Calculated properties

compound & symmetry & functional & remark & result & experiment \\
\hline
AlZn$_{2}$Ni$_{2}$ & Imma, #74 & r2SCAN & - & energy above hull 62 meV/atom; cohesive energy 3.51 eV/atom; states at Fermi level 0.38 per eV per atom; unenhanced Sommerfeld coefficient 4.50 mJ/(mol K²); density 6.89 g/cm³ & - \\
NiMg$_{2}$ & Fddd, #70 & r2SCAN & - & energy above hull 0.0 meV/atom; cohesive energy 2.81 eV/atom; states at Fermi level 0.42 per eV per atom; unenhanced Sommerfeld coefficient 2.97 mJ/(mol K²); density 3.55 g/cm³ & NiMg2 (NiMg2 type, P6222): density = 3.46 g/cm³ \\
U$_{2}$Ra$_{3}$N$_{6}$ & I4/mmm, #139 & r2SCAN & - & energy above hull 33 meV/atom; cohesive energy 5.12 eV/atom; states at Fermi level 0.20 per eV per atom; unenhanced Sommerfeld coefficient 5.1 mJ/(mol K²); density 9.35 g/cm³; formation energy with spin-orbit coupling -1.153 eV/atom & - \\
Ta2WRh & P4/mmm & r2SCAN & - & energy above hull 50 meV/atom; cohesive energy 7.61 eV/atom; states at Fermi level 0.67 per eV per atom; unenhanced Sommerfeld coefficient 6.32 mJ/(mol K²); density 16.49 g/cm³; formation energy with spin-orbit coupling -0.282 eV/atom & - \\
Zn$_{2}$AgPt$_{3}$ & P4/mmm, #123 & r2SCAN & - & energy above hull 10 meV/atom; cohesive energy 4.25 eV/atom; states at Fermi level 0.27 per eV per atom; unenhanced Sommerfeld coefficient 3.84 mJ/(mol K²); density 15.37 g/cm³; formation energy with spin-orbit coupling -0.407 eV/atom & - \\
Cr(PO4)(OH) & P-1 & r2SCAN+U & - & energy above hull 36 meV/atom; states at Fermi level 0.06 per eV per atom; unenhanced Sommerfeld coefficient 1.12 mJ/(mol K²); density 3.33 g/cm³ & - \\
Sn$_{8}$CuSr$_{4}$ & Pmm2, #25 & r2SCAN & - & energy above hull 116 meV/atom; cohesive energy 3.30 eV/atom; states at Fermi level 0.52 per eV per atom; unenhanced Sommerfeld coefficient 15.9 mJ/(mol K²); density 5.66 g/cm³; formation energy with spin-orbit coupling -0.448 eV/atom & - \\
Ir$_{8}$Mg$_{3}$B$_{6}$ & Fmmm, #69 & r2SCAN & - & energy above hull 7 meV/atom; cohesive energy 6.29 eV/atom; states at Fermi level 0.16 per eV per atom; unenhanced Sommerfeld coefficient 6.5 mJ/(mol K²); density 12.66 g/cm³; formation energy with spin-orbit coupling -0.433 eV/atom & - \\
Pd$_{5}$La$_{2}$Sb$_{3}$ & Cmc2$_{1}$, #36 & r2SCAN & - & energy above hull 53 meV/atom; cohesive energy 4.49 eV/atom; states at Fermi level 0.40 per eV per atom; unenhanced Sommerfeld coefficient 9.5 mJ/(mol K²); density 8.99 g/cm³; formation energy with spin-orbit coupling -0.886 eV/atom & - \\
La2Mg16Ga & R3m & r2SCAN & - & energy above hull 32 meV/atom; cohesive energy 2.11 eV/atom; states at Fermi level 0.30 per eV per atom; unenhanced Sommerfeld coefficient 13.5 mJ/(mol K²); density 2.66 g/cm³ & - \\
Cr$_{5}$InSe$_{8}$ & F$\bar{4}$3m, #216 & r2SCAN & - & energy above hull 0.0 meV/atom; cohesive energy 3.67 eV/atom; states at Fermi level 0.02 per eV per atom; unenhanced Sommerfeld coefficient 0.7 mJ/(mol K²); density 5.38 g/cm³ & - \\
Zn$_{6}$IrSr$_{2}$ & P$\bar{3}$m1, #164 & r2SCAN & - & energy above hull 71 meV/atom; cohesive energy 2.42 eV/atom; states at Fermi level 0.40 per eV per atom; unenhanced Sommerfeld coefficient 8.55 mJ/(mol K²); density 7.20 g/cm³; formation energy with spin-orbit coupling -0.248 eV/atom & - \\
Ti4Fe3Ru & P4/mmm & r2SCAN & - & energy above hull 15 meV/atom; cohesive energy 5.25 eV/atom; states at Fermi level 0.20 per eV per atom; unenhanced Sommerfeld coefficient 3.84 mJ/(mol K²); density 7.26 g/cm³ & - \\
Pd$_{7}$Ni$_{2}$Ca$_{3}$ & R$\bar{3}$m, #166 & r2SCAN & - & energy above hull 64 meV/atom; cohesive energy 4.17 eV/atom; states at Fermi level 0.53 per eV per atom; unenhanced Sommerfeld coefficient 14.9 mJ/(mol K²); density 7.73 g/cm³ & - \\
Ru$_{3}$Y$_{5}$ & I4/mcm, #140 & r2SCAN & - & energy above hull 50 meV/atom; cohesive energy 5.22 eV/atom; states at Fermi level 0.80 per eV per atom; unenhanced Sommerfeld coefficient 15.04 mJ/(mol K²); density 6.59 g/cm³ & - \\
ZnAu$_{2}$SrSi & I$\bar{4}$m2, #119 & r2SCAN & - & energy above hull 41 meV/atom; cohesive energy 3.48 eV/atom; states at Fermi level 0.33 per eV per atom; unenhanced Sommerfeld coefficient 3.90 mJ/(mol K²); density 9.15 g/cm³; formation energy with spin-orbit coupling -0.544 eV/atom & - \\
In$_{2}$PdLa$_{2}$ & C2/m, #12 & r2SCAN & - & energy above hull 84 meV/atom; cohesive energy 4.07 eV/atom; states at Fermi level 0.66 per eV per atom; unenhanced Sommerfeld coefficient 7.80 mJ/(mol K²); density 7.03 g/cm³ & - \\
CoLaSb$_{2}$ & I4/mmm, #139 & r2SCAN & - & energy above hull 95 meV/atom; states at Fermi level 0.37 per eV per atom; unenhanced Sommerfeld coefficient 3.44 mJ/(mol K²); density 7.40 g/cm³; formation energy with spin-orbit coupling -0.720 eV/atom & - \\
Cm$_{2}$AsS & R$\bar{3}$m, #166 & r2SCAN & - & energy above hull 0.0 meV/atom; cohesive energy 5.25 eV/atom; states at Fermi level 0.40 per eV per atom; unenhanced Sommerfeld coefficient 1.13 ×10⁻⁴ k_B/K per atom; density 10.26 g/cm³; net moment 0.00 μB per formula unit & - \\
Er$_2$CuGe$_6$ & Amm2 & r2SCAN & - & energy above hull 69 meV/atom; states at Fermi level 0.21 per eV per atom; unenhanced Sommerfeld coefficient 4.41 mJ/(mol K²); density 8.09 g/cm³ & - \\
CuCoTi$_{2}$ & P4/mmm, #123 & r2SCAN & - & energy above hull 56 meV/atom; cohesive energy 4.72 eV/atom; states at Fermi level 0.50 per eV per atom; unenhanced Sommerfeld coefficient 4.68 mJ/(mol K²); density 6.52 g/cm³ & - \\
Ni$_{2}$NdSb$_{2}$ & I4/mmm, #139 & r2SCAN & 4f levels left out & energy above hull 43 meV/atom; states at Fermi level 0.35 per eV per atom; unenhanced Sommerfeld coefficient 4.10 mJ/(mol K²); density 8.37 g/cm³; formation energy with spin-orbit coupling -0.634 eV/atom & - \\
In$_{2}$Au$_{2}$Ca & P2$_{1}$/m, #11 & r2SCAN & - & energy above hull 38 meV/atom; cohesive energy 3.31 eV/atom; states at Fermi level 0.29 per eV per atom; unenhanced Sommerfeld coefficient 3.45 mJ/(mol K²); density 9.38 g/cm³; formation energy with spin-orbit coupling -0.574 eV/atom & - \\
Al$_{9}$Ni$_{4}$Y$_{11}$ & Cmmm, #65 & r2SCAN & - & energy above hull 7 meV/atom; cohesive energy 4.51 eV/atom; states at Fermi level 0.46 per eV per atom; unenhanced Sommerfeld coefficient 25.9 mJ/(mol K²); density 4.67 g/cm³ & - \\
Dy2Ir3Ge5 & Ibam & r2SCAN & 4f levels left out & energy above hull 3 meV/atom; states at Fermi level 0.34 per eV per atom; unenhanced Sommerfeld coefficient 7.9 mJ/(mol K²); density 11.76 g/cm³; formation energy with spin-orbit coupling -0.778 eV/atom & - \\
ZrPtAl & P-62c & r2SCAN & - & energy above hull 0.0 meV/atom; cohesive energy 6.13 eV/atom; states at Fermi level 0.64 per eV per atom; unenhanced Sommerfeld coefficient 4.53 mJ/(mol K²); density 9.78 g/cm³; formation energy with spin-orbit coupling -1.143 eV/atom & - \\
Zn$_{7}$Au$_{2}$Cu$_{2}$ & C2/m, #12 & r2SCAN & - & energy above hull 13 meV/atom; cohesive energy 2.42 eV/atom; states at Fermi level 0.20 per eV per atom; unenhanced Sommerfeld coefficient 5.2 mJ/(mol K²); density 10.22 g/cm³; formation energy with spin-orbit coupling -0.159 eV/atom & - \\
Pt$_{5}$Pd$_{7}$ & Cm, #8 & r2SCAN & - & energy above hull 15 meV/atom; cohesive energy 4.78 eV/atom; states at Fermi level 1.48 per eV per atom; unenhanced Sommerfeld coefficient 41.9 mJ/(mol K²); density 15.8 g/cm³; formation energy with spin-orbit coupling -0.028 eV/atom & - \\
Fr$_{3}$Rb$_{2}$O$_{8}$ & C2/m, #12 & r2SCAN+rVV10 & - & energy above hull 44 meV/atom; states at Fermi level 0.62 per eV per atom; unenhanced Sommerfeld coefficient 18.8 mJ/(mol K²); density 5.02 g/cm³; formation energy with spin-orbit coupling -0.988 eV/atom & - \\
Mn$_{5}$V$_{6}$Si & Immm, #71 & r2SCAN & - & energy above hull 55 meV/atom; cohesive energy 4.33 eV/atom; states at Fermi level 0.62 per eV per atom; unenhanced Sommerfeld coefficient 17.6 mJ/(mol K²); density 6.33 g/cm³ & - \\
UOs$_4$P$_{12}$ & Im-3 & r2SCAN & - & energy above hull 0.0 meV/atom; cohesive energy 5.27 eV/atom; states at Fermi level 0.04 per eV per atom; unenhanced Sommerfeld coefficient 1.5 mJ/(mol K²); density 8.62 g/cm³; formation energy with spin-orbit coupling -0.639 eV/atom & - \\
ZnPdSc$_{4}$ & P4/mmm, #123 & r2SCAN & - & energy above hull 54 meV/atom; cohesive energy 4.04 eV/atom; states at Fermi level 0.65 per eV per atom; unenhanced Sommerfeld coefficient 9.24 mJ/(mol K²); density 4.75 g/cm³ & - \\